DFT results

MACE-MPA-0 (machine-learned potential) run on NbFe2In (Fm-3m) finished: bulk modulus B_0 = 155 GPa